First-principles data

Zn17ZrHf [No. 160]
functional: DFT (r2SCAN)
ε″ (interband, 0.5 eV): 60
ε″ (interband, 0.75 eV): 49
ε″ (interband, 1 eV): 37
ε″ (interband, 1.25 eV): 28
ε″ (interband, 1.5 eV): 27
ε″ (interband, 2 eV): 30

potassium zirconate [No. 62]
functional: DFT (r2SCAN)
conduction-band effective mass: 0.55 m0

RuAuZnSn [F-43m]
functional: DFT-PBEsol
remark: doubtful: differences from other cells or methods may come from unequal k-meshes, smearings or other settings
lowest optical phonon frequency at Γ (imaginary shown as negative): 94.07 cm^-1

AuTaZr2 [No. 47]
functional: DFT (r2SCAN)
electric field gradient V_zz at Zr: 1.60 ×10²¹ V/m²
EFG asymmetry parameter η at the Zr site: 0.75
magnitude of the Zr quadrupole coupling constant: 6.81 MHz
maximum zirconium nuclear quadrupole resonance (NQR) frequency: 1.88 MHz
electric field gradient V_zz at Ta: 25.7 ×10²¹ V/m²
EFG asymmetry parameter η at the Ta site: 0.58

Mn(CO3)2 [P21/c], at 600 K
functional: r2SCAN+U
median free path ℓ of the phonons that carry heat: 9.8 nm
median velocity of the phonons responsible for heat conduction: 3.7 km/s
median lifetime of heat-carrying phonons: 2.8 ps

strontium orthogermanate [No. 14]
functional: DFT-PBEsol
calculated smallest valence-to-conduction band gap at the same k-point: 3.720 eV

ReLi6O6 [No. 2]
functional: DFT (r2SCAN)
hole effective mass at 21° from the normal to the ab plane: 2.8 m0
m_h* at 17° from [1−11]: 3.7 m0
effective hole mass along a direction tilted 24° from the normal to the b–c plane: 6.4 m0

FeYB [No. 129]
functional: r2SCAN+rVV10
minimum iron–boron bond distance d_min: 2.09 Å
minimum yttrium–boron bond distance d_min: 2.74 Å